Simulation summary

Task: estimate the r²SCAN+rVV10 result for the V(110)/HfC(110) (rock salt type) interface.
Answer: work of separation 5.27 J/m^2, work of adhesion (capped at twice the metal surface energy) 5.27 J/m^2 and interlayer distance at the interface 1.48 Å

Q: What does r²SCAN+rVV10 give for a TaSi2(10-11) (P6_422)/LaMg3(111) (Fm-3m) junction?
A: The work of separation is 2.80 J/m^2, the shortest nearest-neighbor distance across the interface is 2.60 Å and the V_CPD is 2.09 eV.

Task: estimate the r²SCAN+rVV10 result for a CuInS2(110) (I-42d)/K2O(110) (Fm-3m) junction.
Answer: work of separation 1.24 J/m^2, shortest nearest-neighbor distance across the interface 2.00 Å and interface dipole (ID) 2.93 eV

Q: What does r²SCAN+rVV10 give for a TaS2(0001) (P6_3/mmc)/MnPt(001) (P4/mmm) junction?
A: The work of separation is 2.39 J/m^2, the shortest nearest-neighbor distance across the interface is 2.31 Å and the V_CPD is 1.64 eV.

Task: estimate the r²SCAN+rVV10 result for Au(001) on MoN-ended MoN(11−20) (δ-MoN structure).
Answer: work of separation 2.50 J/m^2, work of adhesion (capped at twice the metal surface energy) 2.50 J/m^2 and interlayer distance at the interface 2.25 Å

Task: estimate the r²SCAN+rVV10 result for a CdSe(110) (F-43m)/CuInO2(01-12) (R-3m) junction.
Answer: work of separation 0.932 J/m^2, shortest nearest-neighbor distance across the interface 2.36 Å and interface dipole (ID) 0.483 eV

Q: What does r²SCAN+rVV10 give for Pm-3m K3OI(110) on Fm-3m CaF2(110)?
A: The work of separation is 0.36 J/m^2, the shortest nearest-neighbor distance across the interface is 2.58 Å and the interface dipole (ID) is -0.33 eV.

Task: estimate the r²SCAN+rVV10 result for R-3m Sb(0001) on Pm-3m NiAl(110).
Answer: work of separation 1.04 J/m^2, shortest nearest-neighbor distance across the interface 2.46 Å and V_CPD -0.64 eV